[r2SCAN+U+rVV10] Cs2LiMnBr6 (space group P-3m1): average Bader charge of Cs = 0.86 e, average Bader charge of Li = 0.90 e, average Bader charge of Mn = 1.40 e, average Bader charge of Br = -0.67 e
[BEEF-vdW] Sc2NbWC3H (space group R3m), compare: mixture: formation energy calculated with the BEEF-vdW functional = -0.515 eV atom⁻¹, formation energy uncertainty from the BEEF-vdW ensemble = 0.151 eV atom⁻¹, uncertainty in the energy above the competing-phase mixture = 13 meV per atom, fraction of the ensemble in which it is lower in energy than the mixture of competing phases = 28 %
[AM05] SnGeO3 (space group Cmcm) (remark: doubtful): hole eff. mass (directional harmonic avg.) = 0.629 m₀
[r²SCAN] Ba2Rh6SnAs (space group R-3): ΔE_f = -0.44 eV atom⁻¹
[r²SCAN] Mn13Fe3 (space group Amm2): relative change in magnetic moment per unit volumetric strain, (dM/M)/(dV/V) = 0.70, bulk modulus under hydrostatic loading = 87.5 GPa
[r2SCAN+rVV10] ordered MgSe0.75S0.25 (space group Pmn21), (1 1 0) surface plane, top layer MgS, then MgSe: outward displacement of the outermost S atoms relative to the slab centre = 0.02 angstrom, outward displacement of the outermost Mg atoms relative to the slab centre = -0.44 angstrom
[r²SCAN] Li6Ho(BO3)3 (space group P21/c): energy separation between the two highest valence bands = 0.04 eV
[r²SCAN] Li2CuO2 (space group C2/m): shortest Cu–O distance = 1.96 angstrom, shortest Li–O distance = 1.96 angstrom
[r2SCAN+rVV10] TlAgI2 (space group I4/mcm): average Bader volume of Tl = 29.8 Å3, average Bader volume of Ag = 22.8 Å3, average Bader volume of I = 39.6 Å3
[r²SCAN] Ba6Au5Ge (space group Cmmm): DOS at E_F with SOC = 0.73 per eV per atom
[r2SCAN+rVV10] RbK3Cu2As2 (space group Pm): Cu NQCC (absolute value) = 47.6 MHz, highest ν_NQR(Cu) = 23.8 MHz
[HSE06] Sr2Mn2OTe2F2 (space group I4/mmm), with the lattice vectors of Sr2Mn2OSe2F2: computed minimum direct energy gap = 2.496 eV, largest single-site spin moment (m_max) = 4.186 μ_B
[HSE06] Ca3BPO3 (space group P63/mmc), Ge substituting for B, 1 in 6: computed largest energy gap near the Fermi level = 1.911 eV, computed energy gap between occupied and unoccupied states = 0.914 eV, net μ_spin per cell = 1 μ_B, largest single-site spin moment (m_max) = 0.107 μ_B
[HSE06 + spin-orbit coupling] Ge/ZnSe on GaAs(110): valence band lineup (Ge measured from ZnSe) = 1.554 eV, computed band gap E_g of Ge = 0.711 eV, computed band gap E_g of ZnSe = 2.318 eV; vs experimental value: the interface of Ge with ZnSe: valence band offset = 1.52 eV (Ge's edge is the higher)
[r²SCAN] Pb2CdPtO6 (space group Cmmm): saturation magnetic polarisation J_s = 0.010 T, spin polarization at the Fermi level = -41 %
[HSE06] Ti3V2N4 (space group C2/m), (0 0 1) surface plane, film 6.2 angstroms in thickness (remark: doubtful: it includes the strain energy of another functional's geometry): surface energy γ = 2.48 J m⁻²
[r²SCAN] SrCaMgAg (space group F-43m): shortest Ca–Mg distance = 3.41 angstrom, shortest Sr–Ag distance = 3.41 angstrom, shortest Sr–Mg distance = 3.41 angstrom
[r2SCAN shifted to the HSE06 gap] LiScIn4S8 (space group R3m): computed energy difference ΔE (absorption onset minus band gap) = 0.43 eV, optical absorption edge at 10 μm⁻¹ (direct transitions only) = 3.18 eV, α_dir(589 nm) = 0.65 per μm, photovoltaic efficiency limit of a 0.5 μm film from direct optical transitions = 16.0 %
[r²SCAN] La2CdB10O19 (space group C2): hole effective mass at 25° from the c* axis = 10 m₀, m_h* along b = 25 m₀, hole effective mass along a direction 14° from [10−1] = 30 m₀
[HISS] K2PbSb2 (space group Ibam): computed minimum direct energy gap = 0.940 eV, hole eff. mass (directional harmonic avg.) = 0.460 m₀
[HSE06] GaAl5O9 (space group P-3): computed smallest direct gap = 7.13 eV
[r²SCAN] ScMn6Sn4Ge2 (space group P6/mmm): ΔE_f = -0.21 eV atom⁻¹
[r2SCAN with HSE06 band edges] CuZn2GaS4 (space group I-42m), Al on Zn's site, in the growth that favours it most: E_f(q = +1, E_F = E_VBM) = -1.02 eV, E_f(q = -1, E_F = E_VBM) = 4.19 eV, E_f(q = -2, E_F = E_VBM) = 7.66 eV
[r²SCAN] Pd2Cu2Al3 (space group R-3m): V/N = 13.6 Å3/atom
[r²SCAN] La2NHTe (space group I-4m2): elastic constant C11 = 142 GPa, elastic constant C12 = 27.6 GPa, elastic constant C13 = 39.6 GPa, elastic constant C33 = 104 GPa, elastic constant C44 = 26.8 GPa, elastic constant C66 = 33.3 GPa
[r²SCAN] SrAu4 (space group C2/m): Im ε_inter at ħω = 0.5 eV = 27, Im ε_inter at ħω = 0.75 eV = 37, Im ε_inter at ħω = 1 eV = 19, Im ε_inter at ħω = 1.25 eV = 14, Im ε_inter at ħω = 1.5 eV = 19, Im ε_inter at ħω = 2 eV = 11
[r²SCAN] Pd2PtAg2Au2 (space group C2/m): electric field gradient V_zz at Pd = 1.34 ×10²¹ V/m², Pd NQCC (absolute value) = 21.3 MHz, highest ν_NQR(Pd) = 6.30 MHz, electric field gradient V_zz at Ag = 1.60 ×10²¹ V/m², (V_xx − V_yy)/V_zz at the Ag site = 0.52
[r2SCAN+rVV10] ZnSnF6(01-12) [R-3]/RbSmS2(10-14) [R-3m]: interface separation energy = 0.30 J m⁻², shortest distance across the interface = 2.46 angstrom, dipole potential step across the interface = 0.82 eV
[r²SCAN] BiSc2IrO8 (space group Cmmm): Bi RMS displacement per axis at 0 K = 0.027 angstrom, Sc RMS displacement per axis at 0 K = 0.041 angstrom, Ir RMS displacement per axis at 0 K = 0.025 angstrom, O RMS displacement per axis at 0 K = 0.055 angstrom
[r²SCAN] La2CoNiN (space group P4/mmm), neutral antisite cobalt on the lanthanum sublattice (Co_{La}), supercell size: 30 atoms (remark: doubtful: the cell's symmetry or starting geometry may have kept it from a lower structure): maximum atomic displacement in the host lattice = 0.525 angstrom
[r²SCAN] MgCo6SbAs3 (space group P-6m2): DOS at E_F with SOC = 0.39 per eV per atom
[GW (G0W0@r2SCAN)] SnSbBS4 (space group P21): computed band gap E_g = 2.61 eV